Formula	Space group	Functional	Remark	Result
(NH4)2B12H12	Fm-3	r2SCAN+rVV10	has imaginary modes	most negative phonon frequency -126 1/cm; upper limit of the phonon spectrum 3430 1/cm; maximum ω$_{LO}$(Γ) 3428 1/cm
Ir$_{3}$Ge$_{7}$	Im$\bar{3}$m, #229	r²SCAN	without LO-TO splitting	maximum zone-center phonon frequency (no LO-TO splitting) 283 1/cm